Computed values

DFT (r2SCAN) predicts that rhombohedral GaRuF6 [R-3] has a c-axis electron effective mass of 46 m₀.

r2SCAN+rVV10 gives trigonal YH2Br [P-3m1] an in-plane electron effective mass m*ab of 0.94 m₀ and a c-axis electron effective mass of 0.96 m₀.

r2SCAN+rVV10 predicts that triclinic PdSeBr2 [P-1] has an effective mass of electrons (20° from the normal to the a–c plane) of 0.45 m₀, an effective mass mn* for electrons 16° away from the c axis of 0.96 m₀ and an effective electron mass at 16° to the a direction of 1.1 m₀.

r2SCAN+rVV10 predicts that BaPu2Se4 [Cmcm] has an effective mass of electrons along the crystallographic a axis of 0.72 m₀, a b-axis electron effective mass of 0.93 m₀ and a c-axis electron effective mass of 13 m₀.

r2SCAN+rVV10 gives monoclinic SrZrBr6 [C2/m] an electron mass 3° off the [101] direction of 1.2 m₀, a b-axis electron effective mass of 1.9 m₀ and an electron mass 5° off the [10−1] direction of 6.9 m₀.

DFT (r2SCAN) gives hexagonal AmCl3 [P63/m] a c-axis electron effective mass of 22 m₀.

r2SCAN+rVV10 predicts that monoclinic C6H8Cl2N4S2 [P21/c] has a b-axis electron effective mass of 1.4 m₀.

DFT (r2SCAN) predicts that orthorhombic Eu3GaO6 [Cmc21] has a c-axis electron effective mass of 28 m₀ and an effective mass of electrons along the crystallographic a axis of 38 m₀.

DFT (r2SCAN) gives triclinic Y6O5F8 [P1] an effective mass of electrons (20° from the normal to the a–c plane) of 0.79 m₀, an electron mass 15° off the [10−1] direction of 0.98 m₀ and an electron mass 15° off the [111] direction of 1.1 m₀.

DFT (r2SCAN) gives LiScTiO4 [Imma] an effective mass of electrons along the crystallographic a axis of 0.78 m₀, a b-axis electron effective mass of 1.4 m₀ and a c-axis electron effective mass of 1.8 m₀.

r2SCAN+rVV10 gives orthorhombic KNaPo [Pnma] a c-axis electron effective mass of 0.18 m₀, an effective mass of electrons along the crystallographic a axis of 0.18 m₀ and a b-axis electron effective mass of 0.19 m₀.

DFT (r2SCAN) predicts that trigonal LiAgTcCl6 [P-31c] has an in-plane electron effective mass m*ab of 6.5 m₀ and a c-axis electron effective mass of 15 m₀.

r2SCAN+rVV10 gives orthorhombic Sr3As4 [Fdd2] a c-axis electron effective mass of 0.44 m₀, an effective mass of electrons along the crystallographic a axis of 0.51 m₀ and a b-axis electron effective mass of 0.52 m₀.

r2SCAN+U predicts that rhombohedral In3CrF6 [R-3] has an in-plane electron effective mass m*ab of 0.83 m₀ and a c-axis electron effective mass of 0.74 m₀.

DFT (r2SCAN) predicts that Sm2(CN2)3 [C2/m] has an electron effective mass perpendicular to the ab plane of 0.32 m₀, a b-axis electron effective mass of 2.7 m₀ and an effective mass of electrons along the crystallographic a axis of 4.8 m₀.

DFT (r2SCAN) gives TaNbPt2Ga2 [Pm] an electron effective mass perpendicular to the ab plane of 0.19 m₀, a b-axis electron effective mass of 0.28 m₀ and an effective mass of electrons along the crystallographic a axis of 0.28 m₀.

DFT (r2SCAN) gives tetragonal BiAuF6 [P41212] an in-plane electron effective mass m*ab of 27 m₀ and a c-axis electron effective mass of 41 m₀.

r2SCAN+U+rVV10 predicts that monoclinic Ni(NO3)2·2H2O [P21/c] has an effective electron mass at 10° to the a direction of 3.7 m₀, an electron effective mass at 10° from c* of 9.0 m₀ and a b-axis electron effective mass of 13 m₀.

DFT (r2SCAN) gives tetragonal RbLaCu2F8 [I422] an in-plane electron effective mass m*ab of 34 m₀.

r2SCAN+rVV10 gives triclinic C18H36Cl4N8O6Pt [P-1] a b-axis electron effective mass of 14 m₀.

r2SCAN+rVV10 predicts that monoclinic NaSnICl2 [P21/m] has a b-axis electron effective mass of 0.57 m₀, a c-axis electron effective mass of 1.3 m₀ and a conduction-band effective mass along the bc-plane normal of 10 m₀.

r2SCAN+rVV10 gives triclinic C14H24Cu2O22 [P-1] an effective mass mn* for electrons 7° away from the c axis of 33 m₀.

r2SCAN+rVV10 predicts that monoclinic Cs2Ce2ZrSe6 [C2/m] has a b-axis electron effective mass of 0.74 m₀, an electron mass 19° off the [101] direction of 1.1 m₀ and an electron mass 8° off the [10−1] direction of 2.3 m₀.

r2SCAN+rVV10 gives monoclinic LiGa(NH2)4 [P21/c] a b-axis electron effective mass of 0.48 m₀ and a conduction-band effective mass normal to that direction of 0.46 m₀.

r2SCAN+U+rVV10 gives monoclinic C2H9N2O5PTi [P21/c] a b-axis electron effective mass of 1.6 m₀ and a c-axis electron effective mass of 7.5 m₀.

r2SCAN+U+rVV10 predicts that V3SIBr6 [Cm] has a b-axis electron effective mass of 2.3 m₀, an electron effective mass m* along a direction tilted 4° from the reciprocal axis a* of 4.1 m₀ and an effective mass mn* for electrons 4° away from the c axis of 34 m₀.

DFT (r2SCAN) predicts that trigonal Mg2ZnF6 [P-3m1] has an in-plane electron effective mass m*ab of 0.54 m₀ and a c-axis electron effective mass of 0.59 m₀.

r2SCAN+rVV10 gives orthorhombic Ca5Te4Se [Immm] a b-axis electron effective mass of 0.35 m₀, an effective mass of electrons along the crystallographic a axis of 0.39 m₀ and a c-axis electron effective mass of 0.45 m₀.

r2SCAN+rVV10 predicts that orthorhombic La2YCuTe5 [Cmc21] has an effective mass of electrons along the crystallographic a axis of 0.33 m₀, a c-axis electron effective mass of 0.53 m₀ and a b-axis electron effective mass of 0.72 m₀.

r2SCAN+U+rVV10 gives monoclinic CsKFe2Cl8 [C2/m] a conduction-band effective mass along the bc-plane normal of 33 m₀.

DFT (r2SCAN) gives orthorhombic MgZr2O5 [Cmcm] an effective mass of electrons along the crystallographic a axis of 0.80 m₀, a b-axis electron effective mass of 3.6 m₀ and a c-axis electron effective mass of 4.0 m₀.

r2SCAN+rVV10 predicts that triclinic PaSe4Br6 [P-1] has an electron mass 17° off the [01−1] direction of 2.5 m₀, an effective mass of electrons (23° from the normal to the a–c plane) of 4.2 m₀ and an electron effective mass m* along a direction tilted 5° from the reciprocal axis a* of 9.2 m₀.